B1 calcium polonide; r2SCAN; modulus of elasticity in shear: 23 GPa; Young's modulus: 57 GPa
TiTe3 (P21/m); r2SCAN+rVV10; DOS(EF): 0.34 per eV per atom
SnAuSb (F-43m); vdW-DF-cx (remark: doubtful); N(E) within ~0.2 eV of EF: 0.323 states/eV per atom
CuZn2(AsO4)2 (P-1); r2SCAN+U; maximum local moment m_max: 0.72 Bohr magnetons; magnetisation μ0M: 0.00 T; energy of the lowest non-ferromagnetic order relative to the ferromagnetic state: -1 meV per magnetic atom
Nd5AsSe5 (C2/m); r2SCAN; modulus of elasticity in shear: 37 GPa; Young's modulus: 92 GPa
MgCaSe2 (R-3m); SevenNet-l3i5 (machine-learned potential) (remark: without LO-TO splitting); highest-frequency Γ mode without LO–TO splitting: 263 cm^-1
Bi2Pd9Te (P4/mmm); r2SCAN; absorptive part ε2 of the interband dielectric function averaged from 800 to 2500 nm: 31
RaS2 (C2/c), biaxially strained by -1.6% in the (001) plane; PBEsol; lowest optical phonon frequency at Γ (imaginary shown as negative): 49.73 cm^-1
CdNa2Ge2Se6 (Cc); r2SCAN+rVV10; electron effective mass m*: 0.61 m_0
SnCr2Tl2S6 (P-31m); r2SCAN; energy above the hull (EAH): 1 meV atom⁻¹; cohesive energy (E_coh): 3.70 eV atom⁻¹; calculated density: 5.28 g/cm^3; formation energy per atom including spin-orbit coupling: -0.748 eV atom⁻¹
Ag3CaSr (Cmcm); r2SCAN; atomic volume: 26.8 A^3/atom
P6/mmm HfB2(0001) on 6H SiC(0001)B; r2SCAN+rVV10 with HSE06 band edges (remark: this method failed a lab check: a barrier's change between two metals on one substrate); n-SBH: 0.53 eV; p-SBH: 2.38 eV
K2GeAs2 (Ibam), point defect O_As, defect formation energy minimized over growth conditions; r2SCAN+rVV10 with HSE06 band edges (remark: further charges may be stable); energy of formation for net charge +1 with the electron chemical potential at the VBM: 0.48 eV; energy of formation for net charge -1 with the electron chemical potential at the VBM: 2.38 eV
AuCu3La2As4 (P-4m2); r2SCAN; avg. Bader vol. (La): 21.7 Å^3; avg. Bader vol. (Cu): 13.6 Å^3; avg. Bader vol. (Au): 21.9 Å^3; avg. Bader vol. (As): 21.6 Å^3
Sn2Se3 (tin sesquiselenide) (Pnma), (101) face, terminated by Sn over half a plane of Se and Se; r2SCAN+rVV10; directionally averaged tensile surface stress: 0.3 N/m
ZnCd3Te3S (Pmm2), +2% strain along [001], no Poisson relaxation; HSE06; theoretical minimum direct band gap: 1.204 eV; elastic strain energy: 2.197 meV atom⁻¹; longitudinal stress in uniaxial tension (+) or compression (−): 1.131 GPa